First-principles data

CoRhPtNi (Pmmm, orthorhombic) / DFT-LDA / magnetic moment per atom: 0.85 μB per atom